DFT results

crystal, symmetry, method, remark, result
Al4SbAs3, Pm-3m, PET-OMat-S (machine-learned potential), -, unit cell volume 161.2 Å³; number of formula units Z 1
ZnCoF6, Fm-3m, DFT (r2SCAN), -, unit cell volume 454.1 Å³; number of atoms in the cell 32
Sn3SiGe2O12, P2, rigid-ion Morse (force field), doubtful: it relaxed to a cell whose proportions differ from the given one's by over 8%, volume of the conventional unit cell 329.6 Å³; number of atoms in the cell 18; volume per atom 18.31 Å³
T′-La2PdO4, -, DFT-PBEsol, -, volume of the conventional unit cell (Z = 2) 200.8 Å³